Computed values

DFT (r2SCAN) run on TiRhAs [P-62m, No. 189] finished: energy above the ground-state hull = 99 meV/atom, cohesive energy = 5.25 eV per atom, density of states at the Fermi level = 0.44 per eV per atom, band-structure Sommerfeld coefficient γ_band = 3.12 mJ/(mol K²), density = 8.32 g/cm3
DFT (r2SCAN) run on Na5Y4Si4O16F [I-4, No. 82] finished: 50 K vibrational entropy = 30 J/(mol K), 100 K vibrational entropy = 141 J/(mol K), 200 K vibrational entropy = 381 J/(mol K), 298 K vibrational entropy = 582 J/(mol K), 600 K vibrational entropy = 1017 J/(mol K), 1000 K vibrational entropy = 1374 J/(mol K)
DFT (r2SCAN) run on ScPdIn5 [P4/mmm, No. 123] finished: energy above the ground-state hull = 14 meV/atom, cohesive energy = 3.30 eV per atom, density of states at the Fermi level = 0.38 per eV per atom, band-structure Sommerfeld coefficient γ_band = 6.37 mJ/(mol K²), density = 7.72 g/cm3
harmonic phonons in HSE06 (as a correction to r²SCAN's) run on Sc2TiO5 [Cmc21] finished: phonon entropy at 298 K calculated with the HSE06 hybrid functional = 128.8 J/(mol K), harmonic vibrational specific heat C_v at T = 298 K calculated with HSE06 = 147.2 J/(mol K), ω_upper/ω_lower of the lowest phonon gap (HSE06, 1 if none) = 1, ω_max(Γ) (HSE06, no LO-TO splitting) = 757 1/cm, HSE06 most negative phonon frequency (0 if no imaginary modes) = 0 1/cm, wavenumber of the lowest-lying q = 0 optical phonon at the HSE06 level (negative for an unstable mode) = 116 1/cm
DFT (r2SCAN) run on BaPt2GaSn [P4/nmm, No. 129] finished: energy above the ground-state hull = 55 meV/atom, cohesive energy = 4.74 eV per atom, density of states at the Fermi level = 0.65 per eV per atom, band-structure Sommerfeld coefficient γ_band = 7.60 mJ/(mol K²), density = 10.41 g/cm3, formation enthalpy with spin-orbit coupling = -0.809 eV per atom
DFT (r2SCAN) run on NiIr2Pt [P4mm, No. 99] finished: energy above the ground-state hull = 64 meV/atom, cohesive energy = 6.15 eV per atom, density of states at the Fermi level = 0.93 per eV per atom, band-structure Sommerfeld coefficient γ_band = 8.72 mJ/(mol K²), density = 19.45 g/cm3, formation enthalpy with spin-orbit coupling = 0.002 eV per atom
PET-MAD, harmonic, at constant volume, on a structure that the potential relaxed and DFT didn't run on Mg6As [Pmmn, No. 59] finished: harmonic phonon heat capacity at 298 K calculated with a machine-learned potential = 162.4 J/(mol K)
PBEsol+DMFT run on hcp Ru [P63/mmc, No. 194], under uniaxial strain of +3% in the [11-20] direction finished: electronic heat capacity coefficient = 2.232 mJ/(mol K²) [lab value: unstrained Ru (A3, P63/mmc): Sommerfeld coefficient = 2.8 mJ/(mol K²)]
r²SCAN, harmonic run on Hf2Si [I4/mcm], element: Hf finished: edge wavenumber ratio ν_high/ν_low for the first gap in the r2SCAN lattice vibration spectrum (1 in the absence of a gap) = 1.61, ZPVE (r²SCAN) = 35.7 meV/atom, vibrational contribution to the entropy at 298 K using the r²SCAN functional = 93.9 J/(mol K), centroid of the Hf-projected phonon DOS calculated with r2SCAN = 127 1/cm, r²SCAN average force constant of hafnium = 184 N/m, RMS displacement of Hf along one axis at 0 K (r2SCAN) = 0.0283 Å
PBEsol+DMFT run on CoSn2 [I4/mcm] finished: electronic heat capacity coefficient = 5.013 mJ/(mol K²)
DFT (r2SCAN) run on Ni2Al3 with Zn on 1 of 8 Ni sites and Sb on 6 of 12 Al sites (remark: it fails the test of stability) finished: relative volume change upon formation from the pure elements = -8.37 %, energy of formation ΔE_f = -0.258 eV/atom, ΔE vs. competing phases = 0.19 eV/atom
PBEsol+DMFT run on CaZrPd2 [P4/mmm, No. 123] finished: electronic heat capacity coefficient = 6.128 mJ/(mol K²)